Simulation summary

ZnNiCe (P-62m) by DFT (r2SCAN) → net magnetic moment μ 0.15 μB per atom
AlAuTi2 (I4/mmm), at the lattice parameters of Hf2AuAl by LAK → net magnetic moment μ 0.49 μB per atom
MoLiNaBr6 (P-31c) by r2SCAN+U+rVV10 → net magnetic moment μ 0.22 μB per atom
AuHgNa2Br6 (P1) by r2SCAN+rVV10 → net magnetic moment μ 0.00 μB per atom
MoScO2 (P2/c) by DFT (r2SCAN) → net magnetic moment μ 0.00 μB per atom
Fe4Cs7F15 (P21/c) by r2SCAN+U → net magnetic moment μ 0.00 μB per atom
BaMnAs2O8 (C2/m) by r2SCAN+U → net magnetic moment μ 0.00 μB per atom
InAg2BSe4 (I-4) by r2SCAN+rVV10 → net magnetic moment μ 0.00 μB per atom
Co2Ni (Fd-3m) by DFT (r2SCAN) → net magnetic moment μ 1.48 μB per atom
MnRb3H5 (I4/mcm) by DFT (r2SCAN) → net magnetic moment μ 0.00 μB per atom
NbNiSr2O6 (I4/m) by DFT (r2SCAN) (remark: the magnetic order is undecided) → net magnetic moment μ 0.10 μB per atom
hafnium titanate (P-1) by r2SCANh → net magnetic moment μ 0.00 μB per atom
GaCo2Y3 (P4/mmm) by DFT (r2SCAN) → net magnetic moment μ 0.00 μB per atom
Ni2Co (P21/m) by DFT (r2SCAN) → net magnetic moment μ 1.10 μB per atom
UMg2Li3O6 (C2/m) by r2SCAN+U → net magnetic moment μ 0.08 μB per atom
YGdBaSiTe2 (P3m1) by DFT (r2SCAN) (remark: the magnetic order is undecided) → net magnetic moment μ 0.00 μB per atom
CoPt2Mg (C2/m) by r2SCAN+rVV10 → net magnetic moment μ 0.58 μB per atom
BaSrGa2Se5 (P21/c) by DFT (r2SCAN) → net magnetic moment μ 0.00 μB per atom
CuSrCsF6 (Imma) by DFT (r2SCAN) → net magnetic moment μ 0.00 μB per atom
NbHgBr6 (C2/m) by r2SCAN+rVV10 → net magnetic moment μ 0.00 μB per atom
In2GaNpCl6 (R3) by r2SCAN+rVV10 → net magnetic moment μ 0.40 μB per atom
PuCa2RbCl8 (P2/m) by r2SCAN+U → net magnetic moment μ 0.42 μB per atom
EuCoOS (P63mc) by DFT (r2SCAN) → net magnetic moment μ 1.00 μB per atom
BaMgTe2O6 (R-3) by DFT (r2SCAN) → net magnetic moment μ 0.00 μB per atom